DFT results

DFT (PBEsol) run on UPt2Si2 in P4/nmm finished: ρ = 13.45 g cm⁻³, D(EF) = 2.02 per eV per atom
DFT (r2SCAN) run on Mn₅S₆ in #12 finished: formation enthalpy = -0.9 eV per atom
hybrid DFT (HSE06) run on Na₄AgBr₅ in #139 finished: calculated minimum direct energy gap = 4.65 eV
r²SCAN, from the optical spectrum run on LiCuAl in #194 finished: conduction-electron plasma energy = 7.07 eV
r²SCAN+rVV10 run on ZnAl₃HfN₅ in #160 finished: calculated band gap Eg = 0.2 eV
PBE+D3(BJ) run on ordered AlSe₀.₅S₀.₅ in #160, sheet, 3 layers finished: cleavage energy = 0.3 J/m^2
r²SCAN+rVV10 run on HfCl2F2 in I4/mmm finished: ρ = 4.01 g cm⁻³, formation energy ΔEcp relative to the most competing phases = 97 meV atom⁻¹, E_coh = 5.26 eV per atom
r²SCAN+rVV10, for the best-conducting or the mean polarisation run on Ca₂PdH₅ in #71, wavelength: 633, thickness: 10 finished: ħω_p of the lowest plasmon (most conductive polarisation or polarisation average) = 2.93 eV
r²SCAN+U fit to orders, Monte Carlo run on CsCoCrCl₆ in #216, transition: Curie finished: Curie temperature from energy mapping = 159 K
DFT (PBEsol) run on Ta in Im-3m, +1% biaxial strain in the (001) plane finished: room-temperature resistivity = 13 μΩ cm; vs measured: unstrained Ta (body-centered cubic, Im-3m): resistivity 13.5 μΩ cm (293 K)
HSE06@PBE run on Ge₂Si in #74, +0.75% shear strain between [001] and [100] finished: calculated direct band gap = 0.961 eV
DFT (r2SCAN) run on CsLuO₂ in #122 finished: formation enthalpy = -2.8 eV per atom